GGA-PBEsol predicts that In2Al3P5 (I-4m2) has a formation energy of -0.41 eV per atom. MS1 predicts that CsSrCl3 (P4/mbm) has a formation energy of -2.46 eV per atom.